r²SCAN with HSE06 band edges predicts that the V_O defect in In₂Ti₂O₇ [C2/m, No. 12] (on the 2c site with fractional coordinates (0, 0, 0.5)) (remark: further charges may be stable) has a spectral width of the emission at T = 300 K (h⁺ capture, initial q = 0) of 0.66 eV.
r²SCAN+rVV10 gives a Fm3̄m erbium arsenide (100)/P2₁3 zirconium oxysulfide (100) stack a closest atomic contact across the interface of 2.20 Å and an interface dipole barrier of -0.800 eV.
DFT-r2SCAN gives MgMnNiAl [F4̄3m, No. 216] a G-modulus of 46 GPa and a Young modulus of 122 GPa.
DFT-r2SCAN predicts that Pt₂MnAl [P4/mmm, No. 123] has a small-sphere absorption in water over the 400–700 nm range of 15 μm²/μm³ and a small-sphere absorption in water over the 700–1350 nm range of 4.7 μm²/μm³.
DFT-r2SCAN predicts that MnAl₄ [Cmcm, No. 63] has a density of 3.66 g/cm3, a ΔE vs. competing phases of 35 meV/atom, a cohesive energy of 3.67 eV atom⁻¹ and a density of states at the Fermi energy of 0.32 per eV per atom. In experiments on MnAl4 (phase not stated), the density is 3.624 g/cm³ (X-ray).
DFT-r2SCAN gives InGa₂P₂Sb [Cm, No. 8] a formation enthalpy of -0.35 eV atom⁻¹.
DFT-r2SCAN gives a Be(101̄1) slab [P6₃/mmc, No. 194] a specific surface energy of 1.95 J/m2. As measured, Be (hcp, P63/mmc) has a mean surface energy of 1 J/m².
DFT-r2SCAN predicts that Ti3MoMn4 [P4/mmm] has a Ti 3d PDOS at EF (states/eV/Ti atom) of 0.34, a Mo 4d PDOS at EF (states/eV/Mo atom) of 0.19 and a Mn 3d PDOS at EF (states/eV/Mn atom) of 0.50.